Compound  Symmetry  Method  Result
Mg4S3Te  Cm  GGA-PBEsol  unit cell volume 398.1 Å³; number of formula units Z 2
CdGa2AsPO7  R3  r²SCAN  unit cell volume (hexagonal axes) 526.2 Å³; number of formula units Z 3; volume per atom 14.62 Å³